| crystal | space group | theory | unit cell volume (hexagonal axes, Z = 3) [Å³] |
|---|---|---|---|
| tin sulfide SnS2 | R-3m, no. 166 | vdW-DF-cx | 209.3 |